First-principles data

DFT-PBE predicts that La1 Y1 (R3m, #160) has a unit cell volume (hexagonal axes) of 625.0 Å³ and a number of formula units Z of 9. r2SCAN+U+rVV10 predicts that Cu1 I2 O2 Sr2 (I4/mmm, #139) has a unit cell volume of 320.7 Å³ and a number of atoms in the cell of 14. MACE-MPA-0 (machine-learned potential) gives CrFeCo2 (I-4m2) a unit cell volume of 87.41 Å³ and a number of formula units Z of 2. DFT-r2SCAN gives B3 In1 N4 (Cm, #8) a unit cell volume of 138.6 Å³ and a number of formula units Z of 2. DFT (LDA) predicts that RuPd2NiSi4 (Pm) has a unit cell volume of 106.3 Å³ and a number of formula units Z of 1. DFT (LDA) predicts that C1 F3 Hf4 (Pm-3m, #221) has a unit cell volume of 101.8 Å³ and a number of atoms in the cell of 8. MACE-MPA-0 (machine-learned potential) gives Hg1 Pb4 Sn1 Te6 (P-3m1, #164) a unit cell volume (12 atoms) of 406.4 Å³. DFT-r2SCAN gives Fe1 Si1 Ti1 (Pnma, #62) a unit cell volume of 160.8 Å³, a number of formula units Z of 4 and a volume per atom of 13.40 Å³.